Calculated properties

When Co<sub>2</sub>PoO<sub>3</sub>Cl<sub>2</sub> [P2<sub>1</sub>/m, no. 11] is calculated with r2SCAN+U+rVV10 shifted to the HSE06 gap, the n (E ∥ c, λ = 589 nm) is 2.07, the n (E ∥ b, λ = 589 nm) is 2.10 and the refractive index along a* (λ = 589 nm) is 2.19.

When C17H18N2O [P-1] is calculated with r2SCAN+rVV10 shifted to the HSE06 gap, the refractive index at 589 nm nearly normal to the ab plane is 1.70, the refractive index for 589 nm light polarised at an angle of 9° to the b-axis is 1.96 and the n (λ = 589 nm, E at 24° to a) is 1.99.